First-principles data

Crystal	Space group	Functional	Remark	Result
Eu1 Fe2 P2	I4/mmm	PBE	-	net magnetic moment 6.78 μB/formula unit
Ca2 Te4 Th1	C2/m	r2SCAN+rVV10	-	net magnetic moment 0.00 μB per formula unit
Sc2CoNiO6	P21/c	N12	another spin order may be lower	magnetic moment per formula unit 1.00 μB
L10 TiGa	-	r2SCAN+rVV10	-	total spin moment 0.00 μB/formula unit
Sr2EuSbBr3	P4/mmm	r2SCAN+rVV10	-	total magnetic moment 0.00 μB/formula unit
LiEr2NS2	P-3m1	r2SCAN	4f moments left out	magnetic moment per formula unit 0.00 μB
In4 O12 Sn3	P-1	HSE06	-	net moment per formula unit 0.00 μB
Cr2 Ir3 Rh3	P-6m2	r2SCAN	-	total spin moment 1.17 μB per formula unit
UAg2Si2	I4/mmm	HISS	-	magnetic moment 0.00 μB/formula unit
niobium ditelluride	C2/m	vdW-DF3-opt2	-	magnetic moment 0.00 μB/formula unit
Mg1 Sn1 Y1	I4/mmm	r2SCAN	-	net magnetic moment 0.00 μB per formula unit
Hf1 Sb1 Te1	P4/nmm	r2SCAN	-	net moment 0.00 μB/formula unit
Ti1 Zr1	P-6m2	r2SCAN	-	magnetic moment 0.00 μB per formula unit
Li1 O2 Ta1	P63/mmc	r2SCAN+D4	-	net magnetic moment 0.00 μB/formula unit
CaCo2PAs	I4mm	PW91	-	total spin moment 1.09 μB/formula unit
Mn3 Ta1 Zr2	P4/mmm	PBEsol+SOC	-	net moment per formula unit 0.00 μB
Mo1 O4 W1	Cmmm	r2SCAN+U	-	total spin moment per formula unit 4.00 μB
Ti6MoPd	I4/mmm	r2SCAN	-	magnetic moment per formula unit 0.00 μB
Mg1 Ni6 Sc12	Im-3	r2SCAN	the magnetic order is undecided	total magnetic moment 2.45 μB per formula unit
Ag1 Bi1 F4	P4/mmm	r2SCAN	-	magnetic moment 0.00 μB/formula unit
cubic cadmium telluride	-	HSE06	-	net magnetisation per formula unit 0.00 Bohr magnetons
Hg1 Ti1	P4/mmm	OFR2	other calculations of this phase find no net moment	total spin moment 1.03 μB/formula unit
DyCu2Ge2	I4/mmm	PBEsol	4f moments left out	magnetic moment 0.00 μB per formula unit
Ga4 P10 Si9 Te3	Pm-3	r2SCAN+rVV10	-	total magnetic moment per formula unit 0.00 μB
Ba7 O48 Pb1 W16	C2/m	r2SCAN+U	the magnetic order is undecided	magnetic moment per formula unit 16.00 μB
Ge2 Li1 Mn3 Te6	R-3m	r2SCAN	-	magnetic moment 4.27 μB/formula unit
Sb1 Sn3 Te2	P-3m1	r2SCAN+rVV10	-	total magnetic moment per formula unit 0.00 μB
Ca6C9H9I2Br10	P-3	r2SCAN	-	magnetic moment per formula unit 0.00 μB
LuRh3H4	Pm-3m	PBE	-	total magnetic moment 0.00 μB/formula unit
Cu4 Li1 Zr2	R-3m	r2SCAN	-	net moment per formula unit 0.00 μB
Co1 Mg3 Rh2 Sn3	P-62m	r2SCAN	-	total spin moment per formula unit 0.76 μB
Co4 Ir2 Ta1 W1	Amm2	r2SCAN	doubtful; another spin order may be lower	net moment per formula unit 2.84 μB